Computed values

NaLiBe₂F₆ in C2/c by r²SCAN+rVV10 -> unit cell volume 384.0 Å³, number of formula units Z 4